Calculated properties

Si4GeC3 in P-43m, cubic was studied in MS2, where its energy of mixing from SiC and SiGe in the F-43m structure equals 428.9 meV/atom.